formula  symmetry  case  method  result  measured
BaFeH₈  I4̄m2, No. 119  spin-restricted  r²SCAN  crystallographic density D_x 3.60 g cm⁻³; cohesion energy 2.77 eV/atom  -
cadmium tetraphosphide (CdP₄)  P2₁/c, No. 14  -  r²SCAN  crystallographic density D_x 3.79 g cm⁻³; cohesion energy 3.06 eV/atom  density = 3.9 g/cm³ (monoclinic)
TcRu₂  P6₃/mmc, No. 194  -  r²SCAN  crystallographic density D_x 12.11 g cm⁻³; decomposition energy (negative if stable) 17 meV atom⁻¹; cohesion energy 6.34 eV/atom; electronic DOS g(E_F) 0.76 per eV per atom  -
CaCl2F8  P4/mcc  -  r²SCAN  crystallographic density D_x 2.53 g cm⁻³; decomposition energy (negative if stable) 44 meV atom⁻¹; cohesion energy 2.67 eV/atom  -
CaAuSb  F4̄3m, No. 216  -  r2SCAN+rVV10  crystallographic density D_x 7.81 g cm⁻³; cohesion energy 3.84 eV/atom; electronic DOS g(E_F) 0.01 per eV per atom  -
RbCuCrF₆  I4̄m2, No. 119  -  r2SCAN+U  crystallographic density D_x 4.10 g cm⁻³  -
Au2AsS2  C2/m  -  r2SCAN+rVV10  crystallographic density D_x 7.80 g cm⁻³; decomposition energy (negative if stable) -11 meV atom⁻¹; cohesion energy 3.48 eV/atom  -
Rb4K2Fe2O5  C2/m  -  r²SCAN  crystallographic density D_x 3.67 g cm⁻³; cohesion energy 3.61 eV/atom  -
hexagonal close-packed osmium  -  -  GGA-PBEsol  crystallographic density D_x 22.71 g cm⁻³; avg. NN distance r_NN 2.669 Å; unit-cell parameter a 2.731 Å; lattice parameter c 4.307 Å; average distance from the Os site to its 12 nearest neighbors 2.700 Å  density = 22.59 g/cm³ (at STP), a = 2.72 Å (hcp, 298 K)
RbRhAs  P4/nmm, No. 129  -  vdW-DF3-opt2  crystallographic density D_x 4.95 g cm⁻³; decomposition energy (negative if stable) -5 meV atom⁻¹; electronic DOS g(E_F) 0.58 per eV per atom  -
NaFe₂OsO₆  R3, No. 146  -  r²SCAN  crystallographic density D_x 6.60 g cm⁻³; decomposition energy (negative if stable) 60 meV atom⁻¹; cohesion energy 5.06 eV/atom  -
Cs3Sn2Br9  Pnma  -  r2SCAN+rVV10  crystallographic density D_x 4.48 g cm⁻³; decomposition energy (negative if stable) 19 meV atom⁻¹; cohesion energy 3.02 eV/atom  -
Ra₂FePdO₆  C2/m, No. 12  -  r2SCAN+U  crystallographic density D_x 7.73 g cm⁻³; decomposition energy (negative if stable) 29 meV atom⁻¹  -
Ca(BF₄)F  C2/c, No. 15  -  GGA-PBE  crystallographic density D_x 2.05 g cm⁻³; cohesion energy 5.32 eV/atom  -
Mg2BeP2  I41/acd  -  r²SCAN  crystallographic density D_x 2.25 g cm⁻³; decomposition energy (negative if stable) 123 meV atom⁻¹; cohesion energy 3.38 eV/atom  -
KBaHgBi  Pbcm, No. 57  -  r²SCAN  crystallographic density D_x 6.40 g cm⁻³; decomposition energy (negative if stable) 62 meV atom⁻¹; cohesion energy 2.11 eV/atom; electronic DOS g(E_F) 0.02 per eV per atom  -
LuTiO₃Br  C2/m, No. 12  -  r²SCAN  crystallographic density D_x 6.36 g cm⁻³  -
Cs2PtXe2  I-42d  -  r2SCAN+rVV10  crystallographic density D_x 4.35 g cm⁻³; decomposition energy (negative if stable) 203 meV atom⁻¹; cohesion energy 1.47 eV/atom  -
Li2Ti3Al5  Pmma  -  r²SCAN  crystallographic density D_x 2.99 g cm⁻³; cohesion energy 3.85 eV/atom; electronic DOS g(E_F) 0.454 per eV per atom  -
ordered NpBr₀.₅Cl₃.₅  P1, No. 1  -  r2SCAN+rVV10  crystallographic density D_x 5.23 g cm⁻³; decomposition energy (negative if stable) 2 meV atom⁻¹; cohesion energy 4.16 eV/atom  -
nickel pyrophosphate (Ni₂P₂O₇)  C2/m, No. 12  -  r2SCAN+U  crystallographic density D_x 4.18 g cm⁻³  density = 4.1698 g/cm³ (β, single crystal, 853 K, X-ray density, high-temperature Weissenberg X-ray)
Ge₅Te₄I₂  Cm, No. 8  -  optB88-vdW  crystallographic density D_x 5.56 g cm⁻³  -
Tl₂Cu₂TiTe₄  C2/m, No. 12  -  r2SCAN+rVV10  crystallographic density D_x 7.68 g cm⁻³; cohesion energy 3.52 eV/atom; electronic DOS g(E_F) 0.075 per eV per atom  -
Ca4CuBN4  P4/mmm  -  GGA-PBE  crystallographic density D_x 3.22 g cm⁻³; decomposition energy (negative if stable) -13 meV atom⁻¹; cohesion energy 4.77 eV/atom  -